Computed values

Formula & Space group & System & Theory & Result \\
\hline
monoclinic FeRhS₄ (iron rhodium sulfide) & P2₁/c & - & r2SCAN & shear modulus μ 90 GPa; E-modulus 222 GPa \\
monoclinic Na₂NiCoO₄ (sodium nickel cobalt oxide) & C2/c & (101̄) slab & r2SCAN & surface IP 4.18 eV \\